Calculated properties

## ZrRhPtAu in Pmmm
r²SCAN results
unscreened plasma energy of free electrons: 2.51 eV
least unscreened plasma energy over polarisations: 2.31 eV
lowest plasmon: 12.85 eV
sunlight absorbed by an opaque piece: 42 %
daylight through a 10 nm film: 9 %
width of hyperbolic range: 0.00 eV

## SrAg2Al5 in Immm
r²SCAN results
unscreened plasma energy of free electrons: 5.34 eV
least unscreened plasma energy over polarisations: 4.56 eV
lowest plasmon: 13.06 eV
sunlight absorbed by an opaque piece: 37 %
daylight through a 10 nm film: 12 %
width of hyperbolic range: 0.00 eV

## Rh4ZnSi2 in P4/mmm
r²SCAN results
unscreened plasma energy of free electrons: 6.23 eV
lowest plasmon: 20.90 eV
plasmonic quality −ε1/ε2 at 633 nm: 0.10
sunlight absorbed by an opaque piece: 41 %
daylight through a 10 nm film: 29 %
width of hyperbolic range: 0.00 eV

## CaCuAu in C2/m
r²SCAN results
unscreened plasma energy of free electrons: 4.94 eV
least unscreened plasma energy over polarisations: 4.43 eV
lowest plasmon: 8.42 eV
plasmonic quality −ε1/ε2 at 633 nm: 0.25
sunlight absorbed by an opaque piece: 37 %
daylight through a 10 nm film: 29 %

## Fe2PtAl in F-43m
r²SCAN results
unscreened plasma energy of free electrons: 5.87 eV
lowest plasmon: 18.03 eV
plasmonic quality −ε1/ε2 at 633 nm: 0.31
sunlight absorbed by an opaque piece: 40 %
daylight through a 10 nm film: 28 %
mean interband ε2 from 800 to 2500 nm: 20

## ScZr2N3 in P-3m1
r²SCAN results
unscreened plasma energy of free electrons: 6.60 eV
least unscreened plasma energy over polarisations: 5.38 eV
lowest plasmon: 2.63 eV
width of clear window above plasmon: 0.09 eV
plasmonic quality −ε1/ε2 at 633 nm: 4.3
sunlight absorbed by an opaque piece: 24 %

## CrZnAl2 in I-4m2
r²SCAN results
unscreened plasma energy of free electrons: 4.89 eV
least unscreened plasma energy over polarisations: 3.29 eV
lowest plasmon: 16.17 eV
sunlight absorbed by an opaque piece: 40 %
daylight through a 10 nm film: 21 %
width of hyperbolic range: 0.00 eV

## Ac2Ga2S in R-3m
r²SCAN+rVV10 results
unscreened plasma energy of free electrons: 2.86 eV
least unscreened plasma energy over polarisations: 2.65 eV
lowest plasmon: 12.49 eV
sunlight absorbed by an opaque piece: 55 %
daylight through a 10 nm film: 29 %
width of hyperbolic range: 0.00 eV

## TbNiGe3 in Cmmm
r²SCAN results
unscreened plasma energy of free electrons: 4.15 eV
least unscreened plasma energy over polarisations: 2.52 eV
lowest plasmon: 16.58 eV
sunlight absorbed by an opaque piece: 45 %
daylight through a 10 nm film: 22 %
width of hyperbolic range: 0.00 eV

## Y3ScAu4 in P4/mmm
r²SCAN results
unscreened plasma energy of free electrons: 5.12 eV
least unscreened plasma energy over polarisations: 4.53 eV
lowest plasmon: 12.16 eV
plasmonic quality −ε1/ε2 at 633 nm: 0.54
sunlight absorbed by an opaque piece: 39 %
daylight through a 10 nm film: 54 %

## Ag7In4Ga in C2/m
r²SCAN results
unscreened plasma energy of free electrons: 5.59 eV
least unscreened plasma energy over polarisations: 4.61 eV
lowest plasmon: 9.73 eV
plasmonic quality −ε1/ε2 at 633 nm: 0.83
sunlight absorbed by an opaque piece: 23 %
daylight through a 10 nm film: 18 %

## MnNi2Pt in P4/mmm
r²SCAN results
unscreened plasma energy of free electrons: 5.84 eV
least unscreened plasma energy over polarisations: 5.72 eV
sunlight absorbed by an opaque piece: 38 %
daylight through a 10 nm film: 14 %
width of hyperbolic range: 0.00 eV
mean interband ε2 from 800 to 2500 nm: 29

## ZrRhGe2 in Pbam
r²SCAN results
unscreened plasma energy of free electrons: 2.05 eV
least unscreened plasma energy over polarisations: 1.66 eV
lowest plasmon: 18.64 eV
sunlight absorbed by an opaque piece: 47 %
daylight through a 10 nm film: 24 %
width of hyperbolic range: 0.00 eV